First-principles data

At the r2SCAN + spin-orbit coupling level, 2H-VTe2 [P63/mmc] shows a μ_orb of V (spins ∥ c) of -0.009 μ_B.

At the r2SCAN meta-GGA level, the (001) surface of Tb3Tl5 [Cmcm] (ending in Tl over 2 Tb) shows a WF of 3.7 eV.

At the r2SCAN meta-GGA level, HoCr2Si2 [#139] shows an avg. Im ε_inter for λ from 800 to 2500 nm of 19.

According to DD-r2SCANH with spin-orbit coupling, cadmium telluromolybdate (CdMoTeO6) [#113] has a DD-r2SCANH minimum direct gap minus fundamental gap of 0.10 eV.

At the r2SCAN meta-GGA level, Ca2CuBe2P3 [#194] shows an enthalpy of formation of -0.9 eV/atom.

At the r2SCAN meta-GGA level, Cu2Ag5Zn4 [#12] shows a Cu–Zn nearest-neighbor distance of 2.52 Å, a nearest-neighbour Zn–Zn distance of 2.63 Å and an Ag–Zn nearest-neighbor distance of 2.69 Å.

At the rSCAN level, Ba2Sr2Pd [#123] (remark: doubtful: it includes the strain energy of another functional's geometry) shows an enthalpy of formation of -0.3 eV/atom.

At the r2SCAN+rVV10 level, Zn2IBr3 [Pmm2] shows a conduction-band effective mass along b of 0.28 mₑ, a conduction-band effective mass along a of 0.30 mₑ and a m_e* along c of 0.33 mₑ.

At the r2SCAN meta-GGA level, YAgGa2 [Cmcm] shows an atomic volume of 19 A^3/atom.

At the r2SCAN meta-GGA level, the (131) face of Pd5Te6 [#12] shows a surface energy γ of 0.3 J/m2.

According to r2SCAN meta-GGA, a Mo dopant on a Ta site (Mo_Ta) in glassy O71.43Ta28.57 (site-averaged value, E_F = E_v, elemental references Mo and Ta, each in the A2 (bcc) structure) (remark: the same calculation in HSE06 failed its lab check; a learned potential made the glass) has an E_form for charge state +1 of 1.51 eV, an E_form for charge state 0 of 3.81 eV, an E_form for charge state -1 of 6.73 eV and an E_form for charge state -2 of 10.25 eV.

According to r2SCAN meta-GGA, TiRhPd2 [#123] has a (ρλ)_max (worst transport axis) of 12.8 ×10⁻¹⁶ Ω m².

According to HSE06 + spin-orbit coupling, p-type conduction in Mg6Bi2PN [#225] has a Seebeck coefficient at 900 K and a carrier concentration of 1e+18 cm⁻³ of 175 μV/K, a Seebeck coefficient at 900 K and a carrier concentration of 1e+19 cm⁻³ of 351 μV/K, a Seebeck coefficient at 900 K and a carrier concentration of 1e+20 cm⁻³ of 190 μV/K and a Seebeck coefficient at 900 K and a carrier concentration of 1e+21 cm⁻³ of 102 μV/K.

At the r2SCAN meta-GGA level, ZrTiS6 [Pm] (remark: signs depend on the cell's orientation) shows a d32 (SHG) of 19.7 pm/V, a d33 (SHG) of -17.4 pm/V, a d31 (SHG) of 13.7 pm/V, a d11 (SHG) of -3.29 pm/V, a d12 (SHG) of -1.13 pm/V and a d13 (SHG) of 0.14 pm/V.

According to DFT (PBEsol), LaY2Cd [#25] has a frequency of the lowest Γ-point optical mode (negative values denote imaginary frequencies) of 66.57 cm⁻¹.

At the r2SCAN meta-GGA level, KCu2SnF8 [P-1] shows a calculated band gap of 0.0 eV.